derived from G₀W₀@HSE06 run on NaTlBr2F2 (R-3m, No. 166) finished: one-shot GW bandgap correction ΔE_g on top of HSE06 = 1.44 eV